Formula	Symmetry	Theory	Remark	Magnetic moment [μB per formula unit]
MnTe2	P-3m1, #164	rVV10+SOC	-	3.11
DyNi3Be2	P6/mmm, #191	r2SCAN	4f moments left out	0.00
quadruple perovskite SrCu3Fe4O12	Im-3	r2SCAN	-	13.04
SbF3	R-3, #148	PBE	-	0.00